Q: What does PET-MAD-S 1.6 (machine-learned potential) give for HgZn4S4Te in R3m, no. 160?
A: The unit cell volume (hexagonal axes) is 674.9 Å³, the number of formula units Z is 3 and the volume per atom is 22.50 Å³.

Task: estimate the PET-OMat-S (machine-learned potential) result for CoFe in Pmma (remark: not the ground state).
Answer: unit cell volume (Z = 2) 40.35 Å³ and volume per atom 10.09 Å³

Task: estimate the BEEF-vdW result for strontium gallium phosphide (SrGaP) in P3m1, no. 156.
Answer: unit cell volume 76.42 Å³, number of atoms in the cell 3 and volume per atom 25.47 Å³

Task: estimate the EAM (force field) result for Fe2Co3Pt3 in P4mm.
Answer: unit cell volume (8 atoms) 99.04 Å³